Calculated properties

Compound; Symmetry; Case; Theory; Remark; Result
RbNa2BO3; Pmmn, No. 59; point defect N_O, 4f site at (0.54, 0.25, 0.66), at the chemical potential limit giving the lowest defect formation energy; r²SCAN with HSE06 band edges; further charges may be stable; formation energy with the Fermi level at midgap 1.41 eV
Nb3N; Pnma, No. 62; -; r2SCAN meta-GGA; -; "lightness in the CIE L*a*b* color space 80; redness (a*) 0.00; b* 1; CIELAB chroma C* 1"
Mg3Pt4Sn; I4/mmm, No. 139; -; r2SCAN meta-GGA; -; "imaginary part of the interband dielectric function at 3 eV 14; imaginary part of the interband dielectric function at 5 eV 6.4"
ZnGa2Se2S2; C2, No. 5; -; r2SCAN meta-GGA; -; "elastic stiffness constant C44 41.6 GPa; elastic stiffness constant C55 18.7 GPa; elastic stiffness constant C66 40.1 GPa; elastic stiffness constant C15 -1.4 GPa; elastic stiffness constant C25 -0.2 GPa; elastic stiffness constant C35 0.5 GPa"
2H-WSe2; P63/mmc; -; r2SCAN meta-GGA; -; "electron-phonon contribution to the band gap temperature coefficient at 300 K (fixed lattice) -0.18 meV/K; zero-point vibrational correction to the bandgap without lattice expansion -25 meV; phonon-induced band gap shift at 300 K (fixed lattice, including zero-point motion) -61 meV"
La3Ta2N6; I4/mmm; (101) surface, ending in TaN over N; r2SCAN meta-GGA; -; "shift of the outer Ta atoms toward the vacuum, relative to the slab midplane -0.15 angstrom; shift of the outer N atoms toward the vacuum, relative to the slab midplane 0.10 angstrom"
Na2TeBr6; R-3, No. 148; T/K = 300; r²SCAN+rVV10; -; "wavenumber below which modes carry 50% of the heat in a polycrystal with 100 nm grains 31 1/cm; wavenumber below which modes carry 90% of the heat in a polycrystal with 100 nm grains 82 1/cm"
NaAuPo; Pnma, No. 62; -; r²SCAN+rVV10; -; "average Bader charge of Na 0.83 e; average Bader charge of Au -0.43 e; average Bader charge of Po -0.40 e"
Pb3Sb2Te2S4; R-3m, No. 166; -; r²SCAN+rVV10; -; bulk modulus B0 40 GPa
Mg2BiN (0001); R-3m, No. 166; -; r2SCAN meta-GGA; -; surface energy per unit area 0.8 J/m^2
Y5Ir4Zn; P4/mmm, No. 123; -; r2SCAN meta-GGA; -; "lightness in the CIE L*a*b* color space 77; redness (a*) 7; b* 19; CIELAB chroma C* 20"
Gd5Si3C; P63/mcm, No. 193; -; r2SCAN meta-GGA; -; "maximum spin moment within an atomic sphere 7.19 Bohr magnetons; total energy of the lowest non-AM ordering minus that of the lowest AM ordering -22 meV per magnetic atom"
CsAg2CrCl8; P-1; -; HSE06 hybrid DFT; -; calculated bandgap energy 1.4 eV
P-3m1 MgCl2(0001) covered by R-3m BaGeF6(11-20); -; -; r²SCAN+rVV10; -; "W_sep 0.17 J/m^2; shortest distance across the interface 2.96 angstrom; potential step due to the interface dipole 0.16 eV"
HfZr2Pt2; P4/mbm, No. 127; -; r2SCAN meta-GGA; -; "magnitude of CQ(Zr) 22.2 MHz; highest pure quadrupole resonance frequency of zirconium 6.03 MHz"
CsAgZrSeS2; P21/m, No. 11; -; r²SCAN+SOC; -; "valence-band spin splitting 0.00 meV; spin-splitting parameter α of the valence band 0.00 eV Å; spin-splitting energy ΔE (CB) 0.00 meV; coefficient α of the linear-in-k spin splitting in the conduction band 0.00 eV Å"